- V2CrGa [P4/mmm]: r2SCAN meta-GGA unit cell volume 54.48 Å³, number of formula units Z 1, volume per atom 13.62 Å³
- tetragonal GaAlFe2La4C2 [I4/mmm]: DFT (PBEsol) conventional cell volume 409.6 Å³, number of formula units Z 2
- rhombohedral Al2GaB2Sb5 [R3m]: DFT (PBEsol) unit-cell volume (hexagonal axes) 729.5 Å³, number of atoms in the cell 30
- CsVCl3 [P63/mmc]: r2SCAN+U unit cell volume 280.4 Å³, number of formula units Z 2, volume per atom 28.04 Å³
- cubic MoVNb2 [Fm-3m]: BLYP cell volume V 272.7 Å³, number of atoms in the cell 16
- NiHfW3O12 [R-3]: HSE06 hybrid DFT cell volume (hexagonal axes) 1910 Å³, number of atoms in the cell 102, volume per atom 18.73 Å³
- monoclinic Ni2Ti2GeSi [P21/m]: r2SCAN meta-GGA unit cell volume (12 atoms) 160.3 Å³, volume per atom 13.35 Å³
- cubic In3La [Pm-3m]: PET-OMAD-S (machine-learned potential) volume of the unit cell (Z = 1) 103.9 Å³
- LaZnBO4 [I-4]: r2SCAN meta-GGA conventional cell volume (Z = 2) 166.0 Å³
- monoclinic Hf3Mn2Si4 [C2/m]: PET-OMat-S (machine-learned potential) volume of the unit cell 276.0 Å³, number of atoms in the cell 18
- AgGeTe2 [Pmn21]: r2SCAN+rVV10 unit cell volume (8 atoms) 233.4 Å³
- tetragonal Nb2KRbO6 [P4/mmm]: r2SCAN meta-GGA unit cell volume (10 atoms) 167.2 Å³
- PdCuBiO [P4/nmm]: r2SCAN+SOC unit cell volume (8 atoms) 153.1 Å³
- monoclinic GaK3Cs4As2 [C2/m]: r2SCAN meta-GGA unit cell volume 2490 Å³, number of atoms in the cell 40, volume per atom 62.26 Å³
- Ti4CoAl3 [Cm]: r2SCAN meta-GGA volume of the unit cell 245.5 Å³, number of atoms in the cell 16
- tetragonal ZnFeMn2C [P4/mmm]: vdW-DF2 unit cell volume 60.11 Å³, number of formula units Z 1, volume per atom 12.02 Å³
- InGa2BSb4 [P-4m2]: DFT (PBEsol) cell volume V 216.1 Å³, number of atoms in the cell 8
- Ba2FeIF6 [P4/mmm]: r2SCAN+U unit cell volume (10 atoms) 284.0 Å³, volume per atom 28.40 Å³
- cubic Rb2SbNbO6 [Fm-3m]: rSCAN unit cell volume 526.3 Å³, number of atoms in the cell 40
- cubic AlTe [Fm-3m]: BEEF-vdW unit cell volume (8 atoms) 204.8 Å³
- triclinic C22H10Cl4N2 [P-1]: HSE06+D3(BJ) volume of the conventional unit cell 466.9 Å³, number of formula units Z 1
- orthorhombic Ga2Ni3Tb3 [Cmcm]: DFT (PBE) unit-cell volume 606.1 Å³, number of atoms in the cell 32, volume per atom 18.94 Å³
- monoclinic Cu3Rh2IrMg6 [C2/m]: r2SCAN+SOC conventional cell volume 356.1 Å³, number of formula units Z 2
- rock-salt BiNp: DFT (PBEsol) cell volume (8 atoms) 246.0 Å³